Calculated properties

AuBiS2 (space group P3m1) by PBE -> volume of the unit cell 113.8 Å³, number of atoms in the cell 4, volume per atom 28.45 Å³
Cd₂SSe (space group I4₁/amd, no. 141) by HISS -> unit cell volume 342.3 Å³, number of formula units Z 4
Zr3Si4C7 (space group R3m) by PBEsol -> conventional cell volume (hexagonal axes) 533.0 Å³, number of formula units Z 3
SiSb2 (space group Pa-3) by rSCAN -> volume of the conventional unit cell (12 atoms) 300.7 Å³, volume per atom 25.06 Å³
FeCo₂Ir₂ZnGa₂ (space group P4mm, no. 99) by BEEF-vdW -> unit cell volume (Z = 1) 104.3 Å³
Ti₃GeO₈ (space group P3m1, no. 156) by PET-MAD-S 1.6 (machine-learned potential) -> volume of the conventional unit cell 279.6 Å³, number of atoms in the cell 12, volume per atom 23.30 Å³
Pb₅HgS₃Te₃ (space group P3m1, no. 156) by SevenNet-l3i5 (machine-learned potential) -> cell volume V 361.5 Å³, number of atoms in the cell 12
GaAl₄P₄N (space group P1, no. 1) by r2SCAN -> cell volume V (10 atoms) 180.1 Å³
V₂FeNiS₂ (space group Pm, no. 6) by PBE -> volume of the conventional unit cell (6 atoms) 76.26 Å³
VOBr2 (space group Immm) by LDA -> cell volume V 156.3 Å³, number of formula units Z 2
Co₃Cu₂ (space group R-3m, no. 166) by MACE-MPA-0 (machine-learned potential) -> cell volume (hexagonal axes) 168.8 Å³, number of formula units Z 3
NaCuSc₂Se₄ (space group Cmcm, no. 63) by r2SCAN -> unit cell volume 693.1 Å³, number of formula units Z 4
ordered SnS₁.₇₅Te₀.₂₅ (space group R3m, no. 160) by r2SCAN+SOC -> volume of the conventional unit cell (hexagonal axes, 36 atoms) 900.4 Å³, volume per atom 25.01 Å³
CsTl2CeBr6 (space group P21/c) by r2SCAN+U -> unit cell volume 822.4 Å³, number of formula units Z 2
TaPdTe₄ (space group Cm, no. 8) by r2SCAN+rVV10 -> unit cell volume (Z = 2) 320.1 Å³, volume per atom 26.67 Å³
CS₁₄ (space group R-3m, no. 166) by SevenNet-0+D3(BJ) (machine-learned potential) -> conventional cell volume (hexagonal axes) 1137 Å³, number of formula units Z 3, volume per atom 25.26 Å³
Na₂HCl (space group R-3m, no. 166) by PBEsol -> cell volume (hexagonal axes, 12 atoms) 219.6 Å³
Ti2SeS2 (space group C2/m) by r2SCAN+rVV10 -> unit-cell volume (Z = 8) 728.4 Å³
NbSSe (space group P3m1, no. 156) by GFN1-xTB (tight binding) -> volume of the conventional unit cell 199.4 Å³, number of formula units Z 4, volume per atom 16.61 Å³
NbMoO4 (space group Cmmm) by r2SCAN+U -> unit cell volume 143.6 Å³, number of atoms in the cell 12, volume per atom 11.97 Å³
ZrAu₇ (space group Fm-3m, no. 225) by r2SCAN -> unit cell volume (32 atoms) 580.2 Å³
YScGa (space group P4/nmm, no. 129) by PET-MAD-S 1.6 (machine-learned potential) -> volume of the unit cell (Z = 2) 147.2 Å³, volume per atom 24.53 Å³
In₂Ga₂P₃Sb (space group Cm, no. 8) by PBEsol -> cell volume V 394.1 Å³, number of atoms in the cell 16, volume per atom 24.63 Å³
Co4AgPd3 (space group R-3m) by EAM (force field) -> volume of the unit cell (hexagonal axes) 323.0 Å³, number of atoms in the cell 24